Simulation summary

Crystal & Symmetry & Functional & Formation energy [eV/atom] \\
\hline
monoclinic Sm$_2$SCl$_4$ & C2/c, monoclinic & r²SCAN & -2.60 \\